Calculated properties

r2SCAN gives Al2Ca5Sb6 (Pbam) a hole Fröhlich polaron binding energy of 13 meV and a large-polaron binding energy for electrons of 11 meV.